Calculated properties

With HSE06, we obtain for NbVO$_{4}$ (Cmmm) (remark: other calculations of this phase find no net moment) a net magnetic moment of 2.00 μB/formula unit.
Calculations on CsBiTe2 (P63/mmc) with r2SCAN+rVV10 yield a net magnetic moment of 0.00 μB/formula unit.
With r2SCAN, we obtain for Co3AlO6 (R-3) a net magnetic moment of 0.00 μB/formula unit.
With r2SCAN, we obtain for BN$_{2}$ (Pa-3) a net magnetic moment of 0.00 μB/formula unit.
Calculations on Cu$_{2}$LiPS$_{4}$ (I-42m) with r2SCAN yield a net magnetic moment of 0.00 μB/formula unit.
With HSE06, we obtain for Pt$_{3}$Rh$_{2}$Ir$_{2}$Fe$_{2}$ (Cm) (remark: not the ground state) a net magnetic moment of 9.54 μB/formula unit.
With r2SCAN+rVV10, we obtain for V$_{2}$Se (P4/nmm) (remark: the magnetic order is undecided) a net magnetic moment of 0.00 μB/formula unit.
Calculations on Ni$_{3}$Ba$_{4}$O$_{9}$ (C2) with r2SCAN+U (remark: the magnetic order is undecided) yield a net magnetic moment of 2.00 μB/formula unit.